According to r²SCAN, ordered Ta0.5Nb0.5C [P-6, no. 174] has a unit-cell volume of 146.8 Å³, a number of atoms in the cell of 12 and a volume per atom of 12.23 Å³. According to SevenNet-l3i5 (machine-learned potential), Ru has a unit-cell volume of 27.89 Å³, a number of atoms in the cell of 2 and a volume per atom of 13.94 Å³. At the GFN1-xTB (tight binding) level, AlGaAs2 [P3m1, no. 156] shows a unit-cell volume of 91.18 Å³, a number of formula units Z of 1 and a volume per atom of 22.80 Å³. According to PET-OMat-S (machine-learned potential), Co4Al3Fe [Im-3m, no. 229] has a unit-cell volume (16 atoms) of 184.8 Å³. According to PBEsol, ZnSnO3 [C2/m, no. 12] has a unit-cell volume (Z = 4) of 244.3 Å³ and a volume per atom of 12.22 Å³. According to r2SCAN+U, Fe7In(PO4)8 [P1] has a unit-cell volume of 757.9 Å³ and a number of atoms in the cell of 48. At the r²SCAN level, Li2MgGeO4 [C2/m, no. 12] shows a unit-cell volume of 276.5 Å³, a number of formula units Z of 4 and a volume per atom of 8.640 Å³. According to LDA, ordered InP0.75Sb0.25 [P-43m, no. 215] has a unit-cell volume of 213.8 Å³, a number of atoms in the cell of 8 and a volume per atom of 26.72 Å³. According to PET-OMat (a learned potential that was trained on PBE), at its own relaxed structure and not DFT's, CrB-type YSi has a unit-cell volume (8 atoms) of 173.6 Å³. At the r²SCAN level, LaRhGa4Si2 [P4/mmm, no. 123] shows a unit-cell volume (Z = 1) of 146.3 Å³. At the PET-OMAD-S (machine-learned potential) level, ordered Sn0.5Ge0.125Si0.375 [P3m1, no. 156] shows a unit-cell volume of 216.1 Å³ and a number of atoms in the cell of 8. At the PET-OMat-S (machine-learned potential) level, CaNiAuSi2 [I-4m2] shows a unit-cell volume of 172.3 Å³ and a number of atoms in the cell of 10. According to HSE06, MnHf2O5 [Cmcm, no. 63] has a unit-cell volume of 440.0 Å³, a number of formula units Z of 4 and a volume per atom of 13.75 Å³. According to MS-B86bl, rhombohedral Ni3C has a unit-cell volume (hexagonal axes, 24 atoms) of 230.9 Å³ and a volume per atom of 9.622 Å³. At the r²SCAN level, PbPtS3 [Pnma, no. 62] shows a unit-cell volume of 429.0 Å³, a number of formula units Z of 4 and a volume per atom of 21.45 Å³. At the r²SCAN level, Ti3Zn2Ga [P4/mmm, no. 123] shows a unit-cell volume (6 atoms) of 91.51 Å³.